compound, space group, functional, result
Ca4 Ge1 S6 Sn1, C2/m, HSE06, cell volume V (24 atoms) 552.4 Å³
Pb2Mn3O8, C2/m, r²SCAN+U+rVV10, cell volume V (26 atoms) 337.7 Å³; volume per atom 12.99 Å³
Ge1 Mg2 S6 Sn1, R3, r²SCAN+D3(BJ), cell volume V (hexagonal axes) 589.4 Å³; number of formula units Z 3; volume per atom 19.65 Å³
Mg1 Mn2 S2 Se4 Zn3, Cm, PET-OMat-S+D3(BJ) (machine-learned potential), cell volume V (24 atoms) 541.3 Å³; volume per atom 22.55 Å³